Calculated properties

1. TiSiC2 (P6_3mc): PBEsol cell volume V (Z = 2) 92.51 Å³, volume per atom 11.56 Å³
2. MoZrTa2P4 (P3m1): LDA volume of the conventional unit cell 124.3 Å³, number of atoms in the cell 8
3. α-cristobalite-like CO2: PET-OMat-S (machine-learned potential) conventional cell volume (12 atoms) 93.84 Å³
4. BiGa3N20O56 (I-4): HSE06+D3 cell volume V 2155 Å³, number of atoms in the cell 160, volume per atom 13.47 Å³
5. Sn3GeSe8 (P2/m): PBE+D3(BJ) volume of the conventional unit cell 296.8 Å³, number of atoms in the cell 12
6. ZnHgSe2 (Cm): vdW-DF3-opt1 conventional cell volume 405.7 Å³, number of atoms in the cell 16, volume per atom 25.35 Å³
7. Bi2Te2S (R-3m): HSE06+D3 conventional cell volume (hexagonal axes) 442.5 Å³, number of atoms in the cell 15
8. ZnMgO2 (Pmc2_1): MACE-MPA-0 (machine-learned potential) volume of the conventional unit cell 97.93 Å³, number of formula units Z 2